Computed values

crystal & functional & remark & result \\
\hline
hexagonal AlB₂(0001)/monoclinic BaTi₂O₅(001) interface & r²SCAN+rVV10 & this method failed a lab check: work of separation & separation work 0.39 J/m^2 \\
tetragonal Pd₄S(100)/tetragonal LaCuOSe(101) interface & r²SCAN+rVV10 & this method failed a lab check: work of separation & separation work 1.57 J/m^2 \\
fluorite CaF₂(111)/rhombohedral Sb₂Te₃(0001) interface, coincidence cell 2 & r²SCAN+rVV10 & - & separation work 0.210 J/m^2; shortest distance across the interface 3.18 Å; dipole-induced potential shift at the interface -0.0220 eV \\
CsCl-type NdCd(110)/tetragonal CdZnTe₂(100) [zincblende (110)] interface & r²SCAN+rVV10 & this method failed a lab check: work of separation & separation work 1.32 J/m^2 \\